Simulation summary

Q: What does r2SCAN+rVV10 give for Na₂Mg(SO₃)₂·2H₂O (P-1, no. 2)?
A: The volume of the conventional unit cell is 188.4 Å³ and the number of atoms in the cell is 17.

Q: What does MACE-MPA-0 (machine-learned potential) give for niobium gallium telluride (Nb₄GaTe₈) (F-43m, no. 216)?
A: The volume of the conventional unit cell is 1439 Å³, the number of formula units Z is 4 and the volume per atom is 27.67 Å³.

Task: estimate the r2SCAN+rVV10 result for CuAsTe₃ (Cmc2₁, no. 36).
Answer: volume of the conventional unit cell 556.4 Å³ and number of atoms in the cell 20

Q: What does AM05 give for Mg3Zn5O8 (Pm)?
A: The volume of the conventional unit cell is 191.6 Å³, the number of formula units Z is 1 and the volume per atom is 11.98 Å³.